Formula; Symmetry; Functional; Result; expt.
AtO7Sr3; Cm; r²SCAN shifted to the HSE06 gap; "refractive index at 589 nm in a direction 18° from the a axis 1.97; refractive index along the b axis at 589 nm 2.02; n at 589 nm along the indicatrix axis 51° from the crystallographic c axis 2.08"; -
KYTe2; R-3m; r²SCAN shifted to the HSE06 gap with spin–orbit coupling; "ordinary-ray index of refraction at a wavelength of 589 nm 2.82; real part of the refractive index for E ∥ c at 589 nm 2.53"; -
AsCaFFe; P4/nmm; r²SCAN and PBEsol+U; "ε∞ 14.8; ionic part of the relative permittivity 7.38; refr. index 3.84; optical anisotropy Δn 2.112; sub-gap reflectivity R 0.345; electronic polarizability 12.9 Å³ per formula unit"; -
barium chromium oxide BaCr2O4; Pmmn; r²SCAN+U; "density ρ 5.37 g/cm^3; decomposition energy ΔEd (compound minus competing phases) -64 meV/atom"; BaCr2O4 (orthorhombic): density = 4.9 g/cm³
YMnCuGe2; I-4m2; r²SCAN; "ωp 3.76 eV; √⟨v_F²⟩ 4.69 ×10⁵ m/s; product of resistivity and mean free path 19.1 ×10⁻¹⁶ Ω m²; minimum plasma frequency 3.65 eV; Drude plasma energy (maximum over directions) 3.97 eV; ρ × λ (best axis) 15.0 ×10⁻¹⁶ Ω m²"; -
strontium titanium carbide SrTiC; Pmmn; r²SCAN; total magnetic moment per atom 0.00 μB/atom; -
titanium silver boride Ti2Ag5B2; Pmmn; r²SCAN; formation enthalpy -0.35 eV/atom; -
Hf-Zr-Fe compound HfZrFe; C2/m; r²SCAN; "Hf 5d PDOS at EF (states/eV/Hf atom) 0.59; Zr 4d PDOS at EF (states/eV/Zr atom) 0.77; Fe 3d PDOS at EF (states/eV/Fe atom) 0.54"; -